DFT results

| Formula | Space group | Method | Remark | Magnetic moment [μB per formula unit] |
|---|---|---|---|---|
| AuPd$_2$V | I4/mmm | DFT (LDA) | - | 0.00 |
| titanium(II) fluoride | Fm$\bar{3}$m | DFT-r2SCAN | other calculations of this phase find no net moment | 2.00 |
| CoGa$_4$Ir$_3$ | Im$\bar{3}$m | SCAN | - | 0.72 |
| Ag$_2$CoInPd | P3m1 | SCAN | another spin order may be lower | 2.04 |
| F$_{19}$Fe$_{10}$O | P1 | r²SCAN+U | - | 1.00 |
| YNiAl2 | Cmcm | DFT-r2SCAN | - | 0.00 |
| NaRh3O6 | C2/m | DFT-r2SCAN | the magnetic order is undecided | 0.82 |
| BBe$_3$Ni$_2$ | P6$_3$/mmc | DFT-r2SCAN | - | 0.00 |